Calculated properties

Q: What does r²SCAN+rVV10 give for HfCu2NaCl8 (P-1)?
A: The nearest neighbours (Cu–Cl) is 2.19 Å, the nearest neighbours (Hf–Cl) is 2.43 Å and the nearest neighbours (Na–Cl) is 2.71 Å.

Q: What does r2SCAN meta-GGA give for IrZr2Si2 (P4/mbm)?
A: The states at the Fermi level is 0.45 per eV per atom.